DFT results

We ran r2SCAN meta-GGA on Ag3TcBr2F6 [C2/m, No. 12] and found that its magnetic transition temperature from mean-field theory (MFT) is 105 K, its Curie–Weiss temperature is 105 K and its magnon bandwidth is 49 meV. When CuCr4GeS8 [F-43m, No. 216] (for T = 300 K) is calculated with r2SCAN meta-GGA, the frequency at 50% cumulative lattice thermal conductivity for 100 nm grains is 76 cm⁻¹ and the frequency at 90% cumulative lattice thermal conductivity for 100 nm grains is 186 cm⁻¹. When US2O9 [P-1, No. 2] is calculated with r2SCAN meta-GGA, the O 2p orbital occupancy per atom is 4.7 and the normalized first moment of the occupied O 2p projected density of states about the VBM is -2.78 eV. We ran r2SCAN meta-GGA on TaNb2Mo2 [Cmcm] and found that its colour parameter L* is 80, its a* value is 2, its color parameter b* is 1 and its colour coordinate C* (CIELAB) is 2.